Simulation summary

Task: estimate the r2SCAN+rVV10 result for Cs2CrTiS4 (Fddd).
Answer: abs(C_Q) for Cr 13.8 MHz, highest pure quadrupole resonance frequency of chromium 7.85 MHz, EFG tensor eigenvalue V_zz for Ti 3.88 ×10²¹ V/m², EFG asymmetry parameter η at the Ti site 0.65, abs(C_Q) for Ti 23.2 MHz and highest pure quadrupole resonance frequency of titanium 4.74 MHz

Q: What does DFT-r2SCAN give for Ca6N3I2Cl (P-3m1)?
A: The abs(C_Q) for Cl is 3.23 MHz and the highest pure quadrupole resonance frequency of chlorine is 1.62 MHz.

Q: What does DFT-r2SCAN give for TaNiRhCu (I-4m2)?
A: The abs(C_Q) for Cu is 17.8 MHz and the highest pure quadrupole resonance frequency of copper is 8.92 MHz.

Q: What does DFT-r2SCAN give for CaPt2AlSi (I-4m2)?
A: The abs(C_Q) for Al is 1.62 MHz, the highest pure quadrupole resonance frequency of aluminum is 0.485 MHz and the EFG asymmetry parameter η at the Si site is 0.00.

Task: estimate the r2SCAN+rVV10 result for RuBi4I2 (I4/m).
Answer: abs(C_Q) for I 550 MHz and highest pure quadrupole resonance frequency of iodine 156 MHz

Task: estimate the DFT-r2SCAN result for Y8GeSe4S3 (R-3m).
Answer: abs(C_Q) for S 1.42 MHz and highest pure quadrupole resonance frequency of sulfur 0.712 MHz

Q: What does DFT-r2SCAN give for Sc5Mg2Pt2In (P4/mbm)?
A: The abs(C_Q) for In is 131 MHz and the highest pure quadrupole resonance frequency of indium is 21.8 MHz.

Task: estimate the r2SCAN+rVV10 result for RbK2Br3 (Immm).
Answer: abs(C_Q) for K 0.375 MHz and highest pure quadrupole resonance frequency of potassium 0.205 MHz